Task: estimate the GGA-PBE result for PbCdTe2 (space group R3m).
Answer: unit cell volume (hexagonal axes, Z = 6) 1003 Å³

Q: What does r²SCAN give for Hf5Zr3N8 (space group P2/m)?
A: The unit cell volume is 187.3 Å³ and the number of formula units Z is 1.

Q: What does r²SCAN+rVV10 give for Rb3Sr2CaCl9 (space group P-3m1)?
A: The cell volume (Z = 1) is 502.4 Å³.

Task: estimate the GGA-PBEsol result for CaRh3Ge2 (space group P6/mmm, No. 191).
Answer: volume of the unit cell (Z = 1) 100.6 Å³ and volume per atom 16.77 Å³

Task: estimate the r²SCAN result for WTiRu2C4 (space group Pmm2, No. 25).
Answer: cell volume V 79.97 Å³ and number of formula units Z 1

Task: estimate the GGA-PBEsol result for Mg6SnS8 (space group Fm-3m, No. 225).
Answer: unit cell volume (Z = 4) 1122 Å³

Task: estimate the HSE06+D3 result for Sr2Bi2Se5 (space group P-3m1).
Answer: unit-cell volume 253.6 Å³ and number of formula units Z 1

Q: What does GGA-PBEsol give for Cd4HgZnTe6 (space group P3m1, No. 156)?
A: The cell volume V is 398.2 Å³, the number of formula units Z is 1 and the volume per atom is 33.18 Å³.

Task: estimate the r²SCAN+rVV10 result for UNBr (space group Pmmn).
Answer: cell volume (Z = 2) 148.2 Å³ and volume per atom 24.70 Å³

Q: What does GGA-PBEsol give for magnesiochromite (MgCr2O4) (remark: not the ground state)?
A: The unit cell volume is 578.0 Å³ and the number of atoms in the cell is 56.

Q: What does MACE-MPA-0 (machine-learned potential) give for AgInSb (space group I4mm, No. 107)?
A: The unit cell volume (Z = 2) is 144.9 Å³.

Q: What does r²SCANh give for Ag8Hf4NbO4(PO4)7 (space group P1, No. 1)?
A: The cell volume V is 754.5 Å³ and the number of atoms in the cell is 52.

Q: What does r²SCAN+D3(BJ) give for S (space group Pm-3m, No. 221)?
A: The cell volume (1 atom) is 16.66 Å³.

Task: estimate the EAM (force field) result for Fe3Al (space group Fm-3m).
Answer: unit cell volume 200.6 Å³ and number of formula units Z 4

Task: estimate the r²SCAN+SOC result for Ag8Al (space group I4/mmm, No. 139).
Answer: unit cell volume 305.8 Å³ and number of atoms in the cell 18

Task: estimate the GGA-PBE result for ordered W0.5Mo1.5N (space group Imm2, No. 44).
Answer: unit cell volume 147.1 Å³ and number of atoms in the cell 12

Task: estimate the PET-OMat-S (machine-learned potential) result for ordered Ti0.75Hf0.25 (space group Cmcm, No. 63).
Answer: unit cell volume 298.2 Å³ and number of atoms in the cell 16

Task: estimate the r²SCAN+rVV10 result for Sr8Fe2Sb2S7 (space group C2/m, No. 12).
Answer: volume of the unit cell 1013 Å³ and number of formula units Z 2

Task: estimate the MACE-MPA-0 (machine-learned potential) result for SrLa2PbO6 (space group R-3, No. 148).
Answer: volume of the conventional unit cell (hexagonal axes, Z = 3) 519.0 Å³ and volume per atom 17.30 Å³

Task: estimate the GGA-PBEsol result for Sc4InN2S (space group P-6m2, No. 187).
Answer: volume of the conventional unit cell (8 atoms) 123.0 Å³ and volume per atom 15.37 Å³

Task: estimate the PBE+U result for Rb2CdFeF6 (space group P4/mmm, No. 123).
Answer: unit cell volume (Z = 1) 168.3 Å³

Task: estimate the r²SCAN+U result for MgNiO2 (space group R-3m, No. 166).
Answer: cell volume (hexagonal axes) 110.6 Å³ and number of atoms in the cell 12

Task: estimate the HSE06 result for LiI (space group P63mc, No. 186).
Answer: unit cell volume 132.0 Å³ and number of formula units Z 2

Task: estimate the r²SCAN+rVV10 result for Rb2NiH6 (space group Fm-3m, No. 225).
Answer: unit cell volume 558.4 Å³, number of atoms in the cell 36 and volume per atom 15.51 Å³